Computed values

- lanthanum monosulfide (LaS) [P6_3/mmc]: PBEsol unit-cell volume 100.5 Å³, number of formula units Z 2
- YNiC2 [Amm2]: BLYP unit-cell volume (8 atoms) 102.2 Å³
- WOCl2 [P42/mcm]: r2SCAN+U unit-cell volume 347.5 Å³, number of formula units Z 4, volume per atom 21.72 Å³
- LiPt2Sn [P6_3/mmc]: SevenNet-0 (machine-learned potential) unit-cell volume 144.3 Å³, number of atoms in the cell 8, volume per atom 18.04 Å³
- PbHg2ZnS4 [R3m]: r2SCAN unit-cell volume (hexagonal axes, 24 atoms) 630.4 Å³, volume per atom 26.27 Å³
- Cu2MgSiSe2Te2 [C2]: r2SCAN unit-cell volume (Z = 2) 395.9 Å³
- W3Ta [Pm-3n]: EAM (force field) unit-cell volume (Z = 2) 133.6 Å³
- thallium(I) oxide (Tl2O) [R-3m]: rev-vdW-DF2 unit-cell volume (hexagonal axes, Z = 6) 423.2 Å³
- B20 iron germanide [P2_13]: PBEsol unit-cell volume (8 atoms) 97.12 Å³
- NiCu [P-3m1]: EAM (force field) unit-cell volume (Z = 2) 46.07 Å³, volume per atom 11.52 Å³
- Ga2TeS [R3m]: PET-OMat-S+D3(BJ) (machine-learned potential) unit-cell volume (hexagonal axes) 308.7 Å³, number of formula units Z 3, volume per atom 25.72 Å³
- Ru3SiGe4 [P3m1]: PET-MAD-S 1.6 (machine-learned potential) unit-cell volume (8 atoms) 141.0 Å³
- YFe2 [Fd-3m]: PBEsol unit-cell volume 360.8 Å³, number of formula units Z 8
- Y3ScCu4 [P4/mmm]: r2SCAN+SOC unit-cell volume 158.1 Å³, number of formula units Z 1, volume per atom 19.77 Å³
- CsFeO2 [Ima2]: r2SCAN+rVV10 unit-cell volume (Z = 4) 288.8 Å³, volume per atom 18.05 Å³
- SnPbGe2Si2 [P-1]: MACE-MPA-0 (machine-learned potential) unit-cell volume (Z = 2) 316.7 Å³
- thallium astatide (TlAt) [Fm-3m]: PBEsol+SOC unit-cell volume (8 atoms) 336.4 Å³
- Ir3Au [R-3m]: PBEsol unit-cell volume (hexagonal axes, 12 atoms) 177.1 Å³
- LaPtGaSi [Cmcm]: HSE06 unit-cell volume (Z = 4) 327.1 Å³
- Co3GaSn2 [P6/mmm]: r2SCAN unit-cell volume (Z = 1) 97.74 Å³
- Ge2Si [I4/mcm]: SevenNet-l3i5 (machine-learned potential) unit-cell volume 219.2 Å³, number of atoms in the cell 12, volume per atom 18.27 Å³
- PdIn2GeTe5 [P2_1]: r2SCAN+rVV10 unit-cell volume (72 atoms) 2269 Å³
- Cu2HgSnS2Te2 [Fmm2]: HSE06 unit-cell volume (Z = 4) 828.0 Å³, volume per atom 25.87 Å³
- HgAl2GeAs4 [I-42m]: r2SCAN+rVV10 unit-cell volume (Z = 2) 379.4 Å³
- LuGa2Al4P7 [Imm2]: PET-OMAD-S (machine-learned potential) unit-cell volume (Z = 2) 599.1 Å³, volume per atom 21.39 Å³
- Pd2SiGe [P2_1]: PET-OMAD-S (machine-learned potential) (remark: doubtful: it relaxed to a cell whose proportions differ from the given one's by over 8%) unit-cell volume 118.0 Å³, number of atoms in the cell 8
- BaCaTi2O6 [Fm-3m]: BLYP unit-cell volume 513.1 Å³, number of atoms in the cell 40
- TlAsO2 [Cc]: r2SCAN+rVV10 unit-cell volume 293.1 Å³, number of formula units Z 4
- Dy4V6Os7 [Im-3m]: PBE unit-cell volume (Z = 2) 595.3 Å³, volume per atom 17.51 Å³
- AgRhS2 [R-3m]: HSE06 unit-cell volume (hexagonal axes) 232.1 Å³, number of formula units Z 3, volume per atom 19.34 Å³
- WMoS4 [P-3m1]: PBE+D3(BJ) unit-cell volume 208.1 Å³, number of formula units Z 2
- SrLaCo2N2 [P-4m2]: PET-OMat-S (machine-learned potential) unit-cell volume 98.82 Å³, number of atoms in the cell 6